Calculated properties

Crystal  Space group  Theory  Energy separation between the spin-up and spin-down valence band maxima [eV]  Conduction band edge splitting ΔE_c between spin channels [eV]
KNpF6  P-31c  r²SCAN+U  2.13  0.53
V4(P4O13)(PO4)(P2O7)  P-1  r²SCAN+U  1.73  1.15
C10H10CuN2O6P2  P-1  r²SCAN+rVV10  0.16  1.18
Np2Ti2O5S2  I4/mmm  r²SCAN  1.67  0.01
platinum(IV) sulfate  P21/c  r²SCAN+rVV10  0.06  1.86
C26H24Cl2CoN4O8  P-1  r²SCAN+rVV10  0.21  0.01
BaYPuO6  P-31c  r²SCAN+U  0.08  0.22
LiCeO2  P21/c  r²SCAN+U  2.73  0.30